Calculated properties

r²SCAN+rVV10 gives I-42d CuGaS2(110) on P-4m2 Si3Ge(112) [diamond structure (110)] a work of separation of 2.02 J/m² and a shortest distance across of 2.23 Å.

r²SCAN+rVV10 predicts that R-3c ScBO3(10-14) on I41/a HfGeO4(001) has a work of separation of 0.98 J/m², a shortest distance across of 1.91 Å and an interface dipole of -0.13 eV.

r²SCAN+rVV10 predicts that cubic HfN(100) on a hexagonal NbB2(10-11) substrate has a work of separation of 2.30 J/m², a shortest distance across of 2.39 Å and a contact potential of -2.23 eV.

r²SCAN+rVV10 predicts that orthorhombic AlGaN2(010) [wurtzite (10-10)] on a cubic KCl(100) substrate has a work of separation of 0.414 J/m², a shortest distance across of 2.51 Å and an interface dipole of 1.72 eV.

r²SCAN+rVV10 gives rhombohedral KSmS2(10-14) on a β-BaCu4S3(011) substrate a work of separation of 0.80 J/m², a shortest distance across of 2.27 Å and an interface dipole of -0.93 eV.

r²SCAN+rVV10 gives trigonal Sc2C(0001) on a rhombohedral CuInO2(11-20) substrate, lattice match 2 (remark: this method failed a lab check: work of separation) a work of separation of 4.13 J/m².

r²SCAN+rVV10 predicts that orthorhombic TiSi(110) on a fcc Cu(100) substrate has a work of separation of 3.03 J/m², a shortest distance across of 2.31 Å and a contact potential of -0.424 eV.

r²SCAN+rVV10 predicts that P-6m2 TaN(10-10) on Fm-3m TiC(100) has a work of separation of 0.960 J/m², a shortest distance across of 1.44 Å and a contact potential of 0.886 eV.

r²SCAN+rVV10 gives tetragonal CuGaTe2(110) on an orthorhombic BaMgF4(010) substrate a work of separation of 0.382 J/m², a shortest distance across of 2.12 Å and an interface dipole of 0.764 eV.

r²SCAN+rVV10 gives Cmcm ZrGe2(010) on I4/m Zr5Te4(100), fit 3 a work of separation of 1.61 J/m², a shortest distance across of 2.79 Å and a contact potential of 1.81 eV.

r²SCAN+rVV10 gives tetragonal MnIr(101) on a bcc W(110) substrate, lattice match 2 a work of separation of 5.51 J/m², a shortest distance across of 2.47 Å and a contact potential of -0.0780 eV.

r²SCAN+rVV10 predicts that Pnma HfSi(110) on I4/mmm Ba2ZrO4(001) (remark: this method failed a lab check: work of separation) has a work of separation of 1.29 J/m².

r²SCAN+rVV10 gives P21/m HfS3(001) on P-3m1 CaCd2P2(0001) a work of separation of 0.42 J/m², a shortest distance across of 2.90 Å and an interface dipole of 0.39 eV.

r²SCAN+rVV10 predicts that tetragonal Cr5B3(101) on a WC-type MoP(10-10) substrate has a work of separation of 3.96 J/m², a shortest distance across of 1.89 Å and a contact potential of -0.60 eV.

r²SCAN+rVV10 predicts that Pm-3m YAg(111) on P6222 TaGe2(0001) has a work of separation of 2.57 J/m², a shortest distance across of 2.64 Å and a contact potential of -0.97 eV.

r²SCAN+rVV10 predicts that tetragonal MgF2(100) on a cubic Mg3NF3(100) substrate has a work of separation of 0.85 J/m², a shortest distance across of 1.95 Å and an interface dipole of 1.92 eV.

r²SCAN+rVV10 predicts that bcc Li(110) on a tetragonal ThOTe(001) substrate (remark: this method failed a lab check: work of separation) has a work of separation of 1.03 J/m².

r²SCAN+rVV10 predicts that the TiSi-terminated Ti5Si3(0001)/CoAl(110) interface has a work of separation of 3.44 J/m², a work of adhesion (at most twice the metal's surface energy) of 3.44 J/m², a contact angle of 73 degrees and a spacing of 1.96 Å.

r²SCAN+rVV10 predicts that orthorhombic LaRh(010) on a chalcopyrite MgGeP2(110) substrate (remark: this method failed a lab check: work of separation) has a work of separation of 1.63 J/m².

r²SCAN+rVV10 gives Fm-3m GeTe(100) on Pm-3m KHgF3(100) a work of separation of 1.48 J/m², a shortest distance across of 1.80 Å and an interface dipole of -0.64 eV.

r²SCAN+rVV10 predicts that Cc BiScO3(010) on P42/mnm SnO2(100) has a work of separation of 2.06 J/m² and a shortest distance across of 2.04 Å.

r²SCAN+rVV10 gives orthorhombic Pb3O4(100) on a cubic Sc2O3(100) substrate a work of separation of 1.44 J/m², a shortest distance across of 2.07 Å and an interface dipole of 0.141 eV.

r²SCAN+rVV10 predicts that cubic LiBr(100) on an α-Li3N(11-20) substrate, lattice match 2 has a work of separation of 0.827 J/m², a shortest distance across of 1.93 Å and an interface dipole of -0.225 eV.

r²SCAN+rVV10 predicts that hexagonal WB2(0001) on a cubic Sc3InN(111) substrate has a work of separation of 5.10 J/m², a shortest distance across of 2.47 Å and a contact potential of 2.30 eV.

r²SCAN+rVV10 gives cubic Ge(110) on a tetragonal Si3Ge(112) [diamond structure (110)] substrate a work of separation of 3.09 J/m², a shortest distance across of 2.39 Å and an interface dipole of 0.16 eV.

r²SCAN+rVV10 gives cubic HoTe(100) on a cubic VH2(111) substrate a work of separation of 1.08 J/m², a shortest distance across of 2.08 Å and a contact potential of -1.16 eV.

r²SCAN+rVV10 predicts that the Mo2C(111)/Ba(110) interface has a work of separation of 1.95 J/m², a work of adhesion (at most twice the metal's surface energy) of 0.798 J/m², a contact angle of 0 degrees and a spacing of 1.82 Å.

r²SCAN+rVV10 gives R-3m YOF(0001) on R-3 SbI3(0001) a work of separation of 0.228 J/m², a shortest distance across of 3.17 Å and an interface dipole of 0.0158 eV.

r²SCAN+rVV10 predicts that Ir(001) on Ta-ended Ta2B(001) (CuAl2 structure) (remark: this method failed its lab check) has a work of separation of 6.68 J/m², a work of adhesion (at most twice the metal's surface energy) of 6.68 J/m² and a contact angle of 28 degrees.

r²SCAN+rVV10 gives cubic ScAl3(100) on a monoclinic ZrSe3(001) substrate (remark: this method failed a lab check: work of separation) a work of separation of 1.18 J/m².

r²SCAN+rVV10 predicts that cubic NiAl(110) on a rhombohedral MgPdF6(21-3-2) substrate (remark: this method failed a lab check: work of separation) has a work of separation of 4.29 J/m².

r²SCAN+rVV10 predicts that monoclinic MgWO4(010) on a tetragonal SnO2(100) substrate has a work of separation of 0.599 J/m², a shortest distance across of 2.06 Å and an interface dipole of -0.819 eV.